Simulation summary

At the r2SCAN meta-GGA level, NaYP2S6 [P-1] shows a shear modulus of 16.5 GPa, a Young's modulus of 41.7 GPa, a Poisson ratio of 0.26, a density of 2.68 g/cm³, a hydrostatic bulk modulus of 28.1 GPa and a universal anisotropy index of 0.59.
At the r2SCAN meta-GGA level, NaNd2OsO6 [P21/c] shows a distance to the next valence band of its spin of 0.04 eV.
According to r2SCAN meta-GGA, Y4Ni3Zn [Pmm2] has a plasma frequency of 3.28 eV, a rms Fermi velocity of 3.52 ×10⁵ m/s, a resistivity times mean free path of 17.6 ×10⁻¹⁶ Ω m², a lowest plasma frequency of 2.04 eV, a highest plasma frequency of 3.78 eV and a resistivity times mean free path along best axis of 13.4 ×10⁻¹⁶ Ω m².
At the HSEsol level, Cs2SrMnI5Br [I4mm] shows a magnetic moment of 0.50 μB per atom.
According to r2SCAN meta-GGA, YPdAs [P63mc] has a field gradient Vzz (Y) of 0.46 ×10²¹ V/m², a field gradient's asymmetry (Y) of 0.00, a field gradient Vzz (As) of -2.81 ×10²¹ V/m², a field gradient's asymmetry (As) of 0.00, a quadrupole coupling size (As) of 21.1 MHz and a highest NQR line (As) of 10.6 MHz.
According to r2SCAN+D3(BJ), Sr2Ca4TeS5 [C2] (remark: doubtful: it includes the strain energy of another functional's geometry) has a formation energy of -2.42 eV per atom.
According to r2SCAN meta-GGA, the FeNiSi4(112) surface [I41/amd] (no spin) has a work function of 5.12 eV.
At the r2SCAN meta-GGA level, CaCuMg30O32 [P4/mmm] shows a nearest neighbours (Cu–O) of 1.96 Å, a nearest neighbours (Mg–O) of 2.02 Å and a nearest neighbours (Ca–O) of 2.22 Å.
According to r2SCAN+rVV10, CdMnSe2 [P3m1] has a nearest neighbours (Mn–Se) of 2.53 Å and a nearest neighbours (Cd–Se) of 2.62 Å.
According to r2SCAN+SOC, Bi(Sn) in CaMgSn [P4/nmm] (1 in 8) (remark: doubtful: it includes the strain energy of another functional's geometry) has a substitution energy of 0.12 eV.
At the r2SCAN+rVV10 level, amorphous Sn-Zn-In-O (cation ratio Sn:Zn:In = 48:34:18) (remark: a learned potential made the glass) shows a density of 6.399 g/cm³, a Young's modulus of 121.114 GPa, a mean coordination of the cations of 5.409, a mean bond length of 2.069 Å and a formation energy of -1.721 eV/atom.
According to r2SCAN meta-GGA, Pb2STe [R-3m] (at 2 GPa) has a calculated band gap of 0.74 eV.
At the r2SCAN meta-GGA level, Ba2HoCu3O7 [Pmmm] shows a shear modulus of 65.9 GPa, a Young's modulus of 169 GPa, a Poisson ratio of 0.28, a density of 7.20 g/cm³, a hydrostatic bulk modulus of 121 GPa and a universal anisotropy index of 0.52. Experimentally, Ba2HoCu3O7 (Pmmm) has a density of 7.09 g/cm³ and a bulk modulus of 167 GPa (powder, oxygen content 7-δ, high-pressure X-ray diffraction).
According to r2SCAN meta-GGA, Mg4PdGa [I422] has an elastic constant (C11) of 77.6 GPa, an elastic constant (C12) of 69.0 GPa, an elastic constant (C13) of 40.6 GPa, an elastic constant (C33) of 120 GPa, an elastic constant (C44) of 37.0 GPa and an elastic constant (C66) of 37.0 GPa.
At the r2SCAN meta-GGA level, NiAu14Sn [Amm2] shows an electrons per atom (filled shells, Sn 5p) of 2.9 and a band centre from the Fermi level (filled shells, Sn 5p) of -4.54 eV.
According to r2SCAN meta-GGA, La4O3Br4 [Pmm2] has a formation energy of -2.98 eV per atom.
At the r2SCAN meta-GGA level, the ScAuAg(110) surface [P4/mmm] (9.9 Å film) shows a surface energy of 1.20 J/m².
According to strained cells' levels (r2SCAN, without spin-orbit coupling), LuCuTe2 [P3m1] (temperature: 900, bands: hse06, carriers: electrons, doping: 19) has an electrons' deformation potential of 1.1 eV.
According to r2SCAN meta-GGA, V12MnSi3 [Pmmm] has a shear modulus of 99.7 GPa, a Young's modulus of 253 GPa, a Poisson ratio of 0.27, a density of 6.10 g/cm³, a hydrostatic bulk modulus of 185 GPa and a universal anisotropy index of 0.03.
At the r2SCAN with HSE06 band edges level, Mg(Al) in InAlO3 [P63/mmc] (remark: further charges may be stable) shows an emission width at 300 K (electron capture at charge 0) of 0.68 eV.
At the r2SCAN meta-GGA level, Y2NiZn2 [C2/m] shows a states at the Fermi level of 0.70 per eV per atom.
According to HSE06 hybrid DFT, NaLi2CeI6 [R3] has a sizes of the largest moments within atomic spheres (Ce) of 1.01 μB.
At the r2SCAN meta-GGA level, the H(i)–Mo(W) complex in 2H-tungsten(IV) sulfide [P63/mmc] shows a binding energy (positive if they attract) (Mo_W(0) + H_i(+1) → Mo_W–H_i(+1)) of 0.00 eV, a binding energy (positive if they attract) (Mo_W(0) + H_i(0) → Mo_W–H_i(0)) of 0.19 eV and a binding energy (positive if they attract) (Mo_W(0) + H_i(-1) → Mo_W–H_i(-1)) of 0.22 eV.
At the r2SCAN+SOC level, lanthanum diselenide [P4/nmm] (remark: The undoped crystal's own electrons and holes change the coefficient by 10 μV/K or more up to 10²⁰ per cm³ at 300 K, up to 10²¹ at 600 K and up to 10²¹ at 900 K, and the second set's often at heavier doping and lower temperature too. Those values hang on the overlap, and on giving electrons and holes the same relaxation time. r2SCAN can close a real gap) shows a undoped Seebeck coefficient (300 K) of 1 μV/K and a undoped Seebeck coefficient (600 K) of 2 μV/K.